Calculated properties

PbSn<sub>2</sub>As<sub>2</sub> (R-3m) | r²SCAN+rVV10 | interband part of Im ε(ω) at a photon energy of 3 eV 15 | interband part of Im ε(ω) at a photon energy of 5 eV 3.7
Sc<sub>2</sub>Ir<sub>5</sub>Sn (Pbam) | r²SCAN | interband part of Im ε(ω) at a photon energy of 0.5 eV 58 | interband part of Im ε(ω) at a photon energy of 0.75 eV 51 | interband part of Im ε(ω) at a photon energy of 1 eV 40 | interband part of Im ε(ω) at a photon energy of 1.25 eV 29 | interband part of Im ε(ω) at a photon energy of 1.5 eV 28 | interband part of Im ε(ω) at a photon energy of 2 eV 27